| Formula | Space group | Theory | Result |
|---|---|---|---|
| KLi2CeSb2 | P-3m1 | r²SCAN+rVV10 | Li quadrupolar coupling constant C_Q (absolute value) 0.228 MHz; highest-frequency Li NQR line 0.114 MHz; V_zz(Sb) 3.49 ×10²¹ V/m²; asymmetry parameter η of the Sb EFG tensor 0.01; Sb quadrupolar coupling constant C_Q (absolute value) 45.8 MHz; highest-frequency Sb NQR line 13.7 MHz |
| Mn3Cr2Ge3O12 garnet | - | r²SCAN+U | Cr quadrupolar coupling constant C_Q (absolute value) 0.504 MHz; highest-frequency Cr NQR line 0.252 MHz; V_zz(Ge) -4.53 ×10²¹ V/m²; asymmetry parameter η of the Ge EFG tensor 0.00; Ge quadrupolar coupling constant C_Q (absolute value) 21.5 MHz; highest-frequency Ge NQR line 3.58 MHz |
| CsBF4 | No. 62 | DFT (r2SCAN) | B quadrupolar coupling constant C_Q (absolute value) 0.117 MHz; highest-frequency B NQR line 0.064 MHz |
| HfZrMn4 | No. 186 | DFT (r2SCAN) | Zr quadrupolar coupling constant C_Q (absolute value) 7.97 MHz; highest-frequency Zr NQR line 2.37 MHz |
| ScMg2Ru | No. 71 | DFT (r2SCAN) | Mg quadrupolar coupling constant C_Q (absolute value) 5.92 MHz; highest-frequency Mg NQR line 1.64 MHz; V_zz(Ru) 10.5 ×10²¹ V/m²; asymmetry parameter η of the Ru EFG tensor 0.14; Ru quadrupolar coupling constant C_Q (absolute value) 117 MHz; highest-frequency Ru NQR line 34.9 MHz |
| Cu2ZnSiSe4 | Pmn21 | DFT (r2SCAN) | Zn quadrupolar coupling constant C_Q (absolute value) 3.61 MHz; highest-frequency Zn NQR line 1.00 MHz; V_zz(Si) 0.34 ×10²¹ V/m²; asymmetry parameter η of the Si EFG tensor 0.06 |
| Na2SbBr5 | No. 5 | r²SCAN+rVV10 | Sb quadrupolar coupling constant C_Q (absolute value) 27.7 MHz; highest-frequency Sb NQR line 8.29 MHz |
| Ca2Rh5InGe2 | No. 127 | DFT (r2SCAN) | In quadrupolar coupling constant C_Q (absolute value) 90.9 MHz; highest-frequency In NQR line 15.2 MHz; V_zz(Ge) -3.62 ×10²¹ V/m²; asymmetry parameter η of the Ge EFG tensor 0.42; Ge quadrupolar coupling constant C_Q (absolute value) 17.2 MHz; highest-frequency Ge NQR line 2.82 MHz |
| V2Pd9In | No. 123 | DFT (r2SCAN) | In quadrupolar coupling constant C_Q (absolute value) 41.2 MHz; highest-frequency In NQR line 6.87 MHz |
| Zr2AuGa | No. 123 | DFT (r2SCAN) | Ga quadrupolar coupling constant C_Q (absolute value) 33.7 MHz; highest-frequency Ga NQR line 16.9 MHz |
| Nb2VRu5 | No. 55 | DFT (r2SCAN) | V quadrupolar coupling constant C_Q (absolute value) 4.18 MHz; highest-frequency V NQR line 0.868 MHz |
| K2Mn(OH)6 | R-3 | r²SCAN+U | Mn quadrupolar coupling constant C_Q (absolute value) 5.12 MHz; highest-frequency Mn NQR line 1.54 MHz; V_zz(O) -10.8 ×10²¹ V/m²; asymmetry parameter η of the O EFG tensor 0.98; O quadrupolar coupling constant C_Q (absolute value) 6.69 MHz; highest-frequency O NQR line 1.78 MHz |
| Na3GaCr2Se6 | No. 12 | DFT (r2SCAN) | Cr quadrupolar coupling constant C_Q (absolute value) 2.39 MHz; highest-frequency Cr NQR line 1.20 MHz |
| Zr2TaRu5B2 | No. 127 | DFT (r2SCAN) | Ta quadrupolar coupling constant C_Q (absolute value) 213 MHz; highest-frequency Ta NQR line 45.7 MHz; V_zz(B) 0.02 ×10²¹ V/m² |
| BaLaCuSi3 | No. 69 | DFT (r2SCAN) | La quadrupolar coupling constant C_Q (absolute value) 8.20 MHz; highest-frequency La NQR line 1.58 MHz; V_zz(Cu) 6.52 ×10²¹ V/m²; asymmetry parameter η of the Cu EFG tensor 0.09; Cu quadrupolar coupling constant C_Q (absolute value) 34.7 MHz; highest-frequency Cu NQR line 17.4 MHz |
| brackebuschite (Pb2MnV2O8(OH)) | - | r²SCAN+U | H quadrupolar coupling constant C_Q (absolute value) 0.198 MHz; highest-frequency H NQR line 0.151 MHz |